DFT results

Within sX-LDA, KCuBi2O2Se2 in P-4m2 is found to have a calculated smallest direct gap of 1.593 eV. Within TASK, C6H10Cl4N4Sn in P-1 is found to have a calculated smallest direct gap of 2.434 eV. Within B3PW91, SiGe7 in P-4m2 (at 3 GPa) is found to have a calculated smallest direct gap of 1.499 eV. Within rVV10, C10H12As2 in P-1 is found to have a calculated smallest direct gap of 2.642 eV. Within MN12-SX, MgHgSe2 in P3m1 is found to have a calculated smallest direct gap of 0.947 eV. CH7N7O4 in Pc (+1.2% biaxial strain in the (001) plane) was studied in r2SCAN+D3(BJ), where its calculated smallest direct gap equals 2.755 eV. Within DFT-HSE06, Ca2NH (calcium nitride hydride) in P-3m1 is found to have a calculated smallest direct gap of 2.750 eV. Within PBE0, GaAlB2P4 in Pm (-2.4% biaxial strain in the (100) plane) is found to have a calculated smallest direct gap of 1.599 eV, an energy relative to the unstrained cell of 16.95 meV/atom and a mean in-plane stress, positive in tension of -7.399 GPa.